First-principles data

Crystal; Functional; Interface separation energy [J/m2]; Shortest nearest-neighbour distance across the interface [Å]; Interface dipole [eV]
β-TeO3(01-12)/monoclinic Ta2O5(111); r2SCAN+rVV10; 1.74; 1.86; 1.52